DFT results

Q: What does hybrid DFT (HSE06) give for substitutional Mg on the Ti site in antiferrodistortive SrTiO<sub>3</sub> (remark: sensitive to the host's soft mode; the perfect host can distort, which the reference lacks; the host may rearrange around Mg_Ti(0); shallow levels aren't counted)?
A: The highest stable charge state is 0 e.